Crystal; Space group; System; Functional; Remark; Defect formation energy with EF halfway between the VBM and CBM [eV]
Na2MgSi5O12; P2/c; Ca on Na's site, site 2f at 0.5 0.46 0.25, in the growth that favours it most; r2SCAN with HSE06 band edges; further charges may be stable; -0.11
LaYTe3; No. 63; Y antisite on the La site, at the chemical potential limit most favorable to the defect; r2SCAN+rVV10 with HSE06 band edges; -; 0.28